Calculated properties

When the (110) surface of BaIn2O4 in Pna21 is calculated with r²SCAN, the surface IP is 5.13 eV.

We ran r²SCAN on the (11-20) face of AlSrSiH in P3m1 (AlSrSiH-terminated, with AlSrSiH beneath, from the bulk band edges) and found that its surface IP is 4.10 eV.

When the (01-1) face of IrP₃O₉ in P-1 (O-terminated, with P beneath, from the bulk band edges) is calculated with r²SCAN, the surface IP is 7.94 eV.

When the (100) face of Al₃In₂N₅ in C2 (3.6 Å thick layer) is calculated with N12, the surface IP is 4.65 eV.

We ran HSE on the (0001) face of ilmenite-type zinc metagermanate in R-3 (Zn-terminated, with 3 O beneath, from the bulk band edges) and found that its surface IP is 7.51 eV.

We ran HSE on the (10-10) face of Al₅ScN₆ in P31m (4.8 Å thick layer) and found that its surface IP is 6.36 eV.

We ran r²SCAN on the (100) face of digallium trisulfide in Imm2 (Ga₂S₃-terminated, with Ga₂S₃ beneath, from the bulk band edges) and found that its surface IP is 6.09 eV.

We ran HSE on the (100) face of Pt₃Ba₂O₈ in C2/m (Ba-terminated, with 3 O beneath, from the bulk band edges) (remark: The ionisation energy lies outside the usual range, so it may be wrong) and found that its surface IP is 2.55 eV.